At the r2SCAN+rVV10 level, LiSbS (P4/nmm, tetragonal) shows a total magnetic moment of 0.00 μB/formula unit.

According to r2SCAN, Sr3MoTe5 (strontium molybdenum telluride) (Amm2, orthorhombic) (remark: the magnetic order is undecided) has a total magnetic moment of 0.00 μB/formula unit.

At the r2SCAN+rVV10 level, Rb2Cu2SnTe4 (rubidium copper tin telluride) (Fmm2, orthorhombic) shows a total magnetic moment of 0.00 μB/formula unit.

At the r2SCAN+rVV10 level, Bi2GeSe5 (P2_1/c, monoclinic) shows a total magnetic moment of 0.00 μB/formula unit.

At the r2SCAN level, HoTaO4 (P2/c) (remark: 4f moments left out) shows a total magnetic moment of 0.00 μB/formula unit.

According to SCAN, Cs2KMnF6 (cesium potassium manganese fluoride) (Fm-3m, cubic) has a total magnetic moment of 4.0 μB/formula unit.

At the r2SCAN level, Na2SrO2 (sodium strontium oxide) (P-3m1, trigonal) shows a total magnetic moment of 0.00 μB/formula unit.

According to r2SCAN+SOC, Ni2PtPd (P4/mmm) has a total magnetic moment of 2.41 μB/formula unit.

At the WC level, the Cr-Rh compound CrRh3 (Pm-3m, cubic) (remark: other calculations of this phase find no net moment) shows a total magnetic moment of 1.23 μB/formula unit.

According to r2SCAN, Li2CaNpF8 (lithium calcium neptunium fluoride) (C2, monoclinic) has a total magnetic moment of 0.00 μB/formula unit.

At the r2SCAN level, GdCo3B (Pm-3m) shows a total magnetic moment of 5.8 μB/formula unit.

At the r2SCAN+U level, Tl2Ni(SeO4)2·6H2O (P21/c) shows a total magnetic moment of 2.00 μB/formula unit.

At the r2SCAN level, RbVF5 (rubidium vanadium fluoride) (Pmc2_1, orthorhombic) shows a total magnetic moment of 0.00 μB/formula unit.

According to PBE+U, CuFeNbO4 (P4322) (remark: another spin order may be lower) has a total magnetic moment of 2.00 μB/formula unit.

At the r2SCAN level, grossite (CaAl4O7) shows a total magnetic moment of 0.00 μB/formula unit.

At the HSE06 level, Cr3AlN2 (P63/mmc) (remark: another spin order may be lower) shows a total magnetic moment of 8.39 μB/formula unit.